Computed values

| compound | space group | method | result |
|---|---|---|---|
| antiperovskite Mg3NSb | - | PET-OMat-S (machine-learned potential) | unit cell volume 84.04 Å³; number of formula units Z 1 |
| La2GeH2 | I4/mmm | hybrid DFT (HSE06) | unit cell volume (Z = 2) 191.4 Å³; volume per atom 19.14 Å³ |
| BaIrAlO6 | P-31c | DFT (PBEsol) | unit cell volume (18 atoms) 254.8 Å³ |
| Pr2SeS2 | Pnma | HSE06+D3 | unit cell volume (Z = 4) 484.2 Å³ |
| Sn2Ge5C | P3m1 | DFT (PBE) | unit cell volume 193.1 Å³; number of formula units Z 1 |
| Zr3Al | Pm-3m | vdW-DF2 | unit cell volume (Z = 1) 88.24 Å³ |
| PbGe3 | P-4m2 | DFT (PBEsol) | unit cell volume (4 atoms) 107.9 Å³; volume per atom 26.97 Å³ |
| Bi4S3Te3 | C2/m | PET-OMAD-S+D3(BJ) (machine-learned potential) | unit cell volume 570.7 Å³; number of atoms in the cell 20 |